DFT results

formula & space group & theory & result \\
\hline
Tl$_{2}$HfO$_{3}$ & P2$_{1}$/m & r2SCAN & shear modulus 11 GPa; Young's modulus 30 GPa \\
TaNiAu$_{2}$ & P4mm & r2SCAN & shear modulus 33.5 GPa; Young's modulus 94.7 GPa; Poisson ratio 0.41; density 16.7 g/cm³; hydrostatic bulk modulus 181 GPa; universal anisotropy index 2.3 \\
sodium orthotellurate (Na$_{6}$TeO$_{6}$) & R$\bar{3}$ & r2SCAN & shear modulus 34 GPa; Young's modulus 82 GPa \\
antiperovskite Ni$_{3}$ZnN & - & r2SCAN & shear modulus 76.1 GPa; Young's modulus 204 GPa; Poisson ratio 0.34; density 8.21 g/cm³; hydrostatic bulk modulus 216 GPa; universal anisotropy index 0.62 \\